DFT results

- Rb₂LaNb₂O₇ (#63): r2SCAN electrons per atom (filled shells, Nb 4d) 2.7, band centre from the Fermi level (filled shells, Nb 4d) -6.42 eV, electrons per atom (filled shells, O 2p) 4.9, band centre from the Fermi level (filled shells, O 2p) -5.74 eV
- LiGa₄I₅ (#79): r²SCAN+rVV10 electrons per atom (filled shells, Ga 4s) 1.9, band centre from the valence band top (filled shells, Ga 4s) -3.88 eV, electrons per atom (filled shells, Ga 4p) 1.1, electrons per atom (filled shells, I 5p) 5.2, band centre from the valence band top (filled shells, I 5p) -2.65 eV
- Ca3PtGa3Ge2 (P-62m): r2SCAN electrons per atom (filled shells, Pt 5d) 9.0, band centre from the Fermi level (filled shells, Pt 5d) -3.27 eV, electrons per atom (filled shells, Ga 4s) 1.2, band centre from the Fermi level (filled shells, Ga 4s) -6.35 eV, electrons per atom (filled shells, Ga 4p) 2.4, band centre from the Fermi level (filled shells, Ga 4p) -3.11 eV
- FeTi2(PO4)3 (R-3c): r²SCAN+U electrons per atom (filled shells, Fe 3d) 6.1, band centre from the valence band top (filled shells, Fe 3d) -5.07 eV, electrons per atom (filled shells, Ti 3d) 2.0, band centre from the valence band top (filled shells, Ti 3d) -5.19 eV, electrons per atom (filled shells, P 3p) 1.0, band centre from the valence band top (filled shells, P 3p) -7.97 eV
- C₈H₁₂BClN₄Se₂Zn (#2): r²SCAN+rVV10 electrons per atom (filled shells, N 2p) 3.3, band centre from the valence band top (filled shells, N 2p) -6.50 eV, electrons per atom (filled shells, H 1s) 0.7, band centre from the valence band top (filled shells, H 1s) -6.10 eV, electrons per atom (filled shells, Se 4p) 4.4, band centre from the valence band top (filled shells, Se 4p) -2.31 eV
- Tl₂U₃WO₁₂ (#2): r²SCAN+U electrons per atom (filled shells, Tl 6s) 1.9, band centre from the valence band top (filled shells, Tl 6s) -3.79 eV, electrons per atom (filled shells, Tl 6p) 0.4, band centre from the valence band top (filled shells, Tl 6p) -3.12 eV, electrons per atom (filled shells, U 6d) 1.6, band centre from the valence band top (filled shells, U 6d) -4.01 eV
- TaZnGa (#38): r2SCAN electrons per atom (filled shells, Ta 5d) 4.3, band centre from the Fermi level (filled shells, Ta 5d) -2.09 eV, electrons per atom (filled shells, Zn 3d) 9.9, band centre from the Fermi level (filled shells, Zn 3d) -7.94 eV, electrons per atom (filled shells, Ga 4s) 1.1, band centre from the Fermi level (filled shells, Ga 4s) -7.95 eV
- C₂₂H₁₂Cl₂N₂O (#2): r²SCAN+rVV10 electrons per atom (filled shells, C 2p) 2.7, band centre from the valence band top (filled shells, C 2p) -5.20 eV, electrons per atom (filled shells, H 1s) 0.7, band centre from the valence band top (filled shells, H 1s) -6.18 eV, electrons per atom (filled shells, O 2p) 4.6, band centre from the valence band top (filled shells, O 2p) -3.64 eV